1. BiSbSeTe$_2$ in R3m, #160: DFT-LDA unit cell volume (hexagonal axes, Z = 3) 455.2 Å³, volume per atom 30.35 Å³
2. Al2Y in I4/mmm: HSE unit cell volume 127.3 Å³, number of atoms in the cell 6